DFT results

antiperovskite Ca₃GeN | r2SCAN+rVV10 | cell volume: 109.1 Å³ | number of atoms in the cell: 5
Pb4CGe3 (P3m1) | MS1 | unit-cell volume (8 atoms): 216.2 Å³